| Compound | Symmetry | Functional | Result | measured |
|---|---|---|---|---|
| BaSr2Al2Sb4 | C2/m | r2SCAN+rVV10 | convex hull distance ΔE_hull 82 meV atom⁻¹; E_coh per atom 3.58 eV atom⁻¹; N(E_F) 0.05 per eV per atom; band value of the electronic specific heat coefficient 1.08 mJ/(mol K²); calculated density 4.82 g cm⁻³; ΔE_f with SOC -0.830 eV atom⁻¹ | - |
| LiEuAsS3 | P2_1/c | r²SCAN | convex hull distance ΔE_hull 25 meV atom⁻¹; E_coh per atom 3.87 eV atom⁻¹; N(E_F) 0.18 per eV per atom; band value of the electronic specific heat coefficient 2.52 mJ/(mol K²); calculated density 4.22 g cm⁻³ | - |
| MgAu6Ge | I4/mmm | r²SCAN | convex hull distance ΔE_hull 92 meV atom⁻¹; E_coh per atom 3.38 eV atom⁻¹; N(E_F) 0.31 per eV per atom; band value of the electronic specific heat coefficient 5.84 mJ/(mol K²); calculated density 14.9 g cm⁻³; ΔE_f with SOC -0.116 eV atom⁻¹ | - |
| La3Ru2Si4 | C2/m | r²SCAN | convex hull distance ΔE_hull 83 meV atom⁻¹; E_coh per atom 5.58 eV atom⁻¹; N(E_F) 0.59 per eV per atom; band value of the electronic specific heat coefficient 12.51 mJ/(mol K²); calculated density 6.31 g cm⁻³ | - |
| CaY2Mg | P4mm | r²SCAN | convex hull distance ΔE_hull 56 meV atom⁻¹; E_coh per atom 3.01 eV atom⁻¹; N(E_F) 0.85 per eV per atom; band value of the electronic specific heat coefficient 8.04 mJ/(mol K²); calculated density 3.06 g cm⁻³ | - |
| Ag4TeSe5 | I4/m | r²SCAN | convex hull distance ΔE_hull 17 meV atom⁻¹; E_coh per atom 2.72 eV atom⁻¹; N(E_F) 0.45 per eV per atom; band value of the electronic specific heat coefficient 10.7 mJ/(mol K²); calculated density 7.24 g cm⁻³; ΔE_f with SOC -0.073 eV atom⁻¹ | - |
| CaLaB12 | P4/mmm | r²SCAN | convex hull distance ΔE_hull 1 meV atom⁻¹; E_coh per atom 6.29 eV atom⁻¹; N(E_F) 0.08 per eV per atom; band value of the electronic specific heat coefficient 2.5 mJ/(mol K²); calculated density 3.60 g cm⁻³ | - |
| La3YS4 | Cmmm | r²SCAN | convex hull distance ΔE_hull 11 meV atom⁻¹; E_coh per atom 5.85 eV atom⁻¹; N(E_F) 0.54 per eV per atom; band value of the electronic specific heat coefficient 10.16 mJ/(mol K²); calculated density 5.39 g cm⁻³ | - |
| Ba6PtCu | R-3 | r²SCAN | convex hull distance ΔE_hull 32 meV atom⁻¹; E_coh per atom 2.99 eV atom⁻¹; N(E_F) 0.76 per eV per atom; band value of the electronic specific heat coefficient 14.24 mJ/(mol K²); calculated density 4.36 g cm⁻³; ΔE_f with SOC -0.247 eV atom⁻¹ | - |
| Sr2Au3Zn5 | P-4m2 | r²SCAN | convex hull distance ΔE_hull 87 meV atom⁻¹; E_coh per atom 2.54 eV atom⁻¹; N(E_F) 0.40 per eV per atom; band value of the electronic specific heat coefficient 9.5 mJ/(mol K²); calculated density 8.66 g cm⁻³; ΔE_f with SOC -0.415 eV atom⁻¹ | - |
| AgZrTiS4 | Imm2 | r²SCAN | convex hull distance ΔE_hull 30 meV atom⁻¹; E_coh per atom 4.96 eV atom⁻¹; N(E_F) 0.31 per eV per atom; band value of the electronic specific heat coefficient 5.18 mJ/(mol K²); calculated density 4.27 g cm⁻³ | - |
| CoTe | R3m | r²SCAN | convex hull distance ΔE_hull 155 meV atom⁻¹; E_coh per atom 3.47 eV atom⁻¹; N(E_F) 0.86 per eV per atom; band value of the electronic specific heat coefficient 4.04 mJ/(mol K²); calculated density 8.08 g cm⁻³; ΔE_f with SOC 0.036 eV atom⁻¹ | CoTe (B8, P63/mmc): density 8.77 g/cm³; CoTe (NiAs type, P63/mmc): formation enthalpy -37.6 kJ/mol (298 K) |
| Fe2Sb3Se | Pm | r²SCAN | convex hull distance ΔE_hull 121 meV atom⁻¹; E_coh per atom 3.26 eV atom⁻¹; N(E_F) 0.37 per eV per atom; band value of the electronic specific heat coefficient 5.22 mJ/(mol K²); calculated density 7.65 g cm⁻³; ΔE_f with SOC -0.014 eV atom⁻¹ | - |
| Cu3ZnTe4 | P-43m | r²SCAN | convex hull distance ΔE_hull 83 meV atom⁻¹; E_coh per atom 2.91 eV atom⁻¹; N(E_F) 0.55 per eV per atom; band value of the electronic specific heat coefficient 10.32 mJ/(mol K²); calculated density 6.62 g cm⁻³; ΔE_f with SOC -0.127 eV atom⁻¹ | - |
| Sc3Ni4Al2 | C2/m | r²SCAN | convex hull distance ΔE_hull 60 meV atom⁻¹; E_coh per atom 4.76 eV atom⁻¹; N(E_F) 0.61 per eV per atom; band value of the electronic specific heat coefficient 12.87 mJ/(mol K²); calculated density 5.04 g cm⁻³ | - |
| Pt5PbSi | P4/mmm | r²SCAN | convex hull distance ΔE_hull 16 meV atom⁻¹; E_coh per atom 5.54 eV atom⁻¹; N(E_F) 0.16 per eV per atom; band value of the electronic specific heat coefficient 2.66 mJ/(mol K²); calculated density 17.46 g cm⁻³; ΔE_f with SOC -0.350 eV atom⁻¹ | - |